{"compound": "LiZn5N4", "space_group": "P-42m, tetragonal", "method": "DFT-r2SCAN", "transport spin polarisation Pt (negative for minority spin) [%]": 0.00, "ħω_p (minimum over directions) [eV]": 2.98, "highest Drude plasma frequency along any direction [eV]": 3.10, "resistivity × mean free path (ρλ) [10⁻¹⁶ Ω m²]": 18.7, "ρ0λ along the optimal transport axis [10⁻¹⁶ Ω m²]": 18.4, "ρλ figure of merit along the least favorable axis [10⁻¹⁶ Ω m²]": 19.2}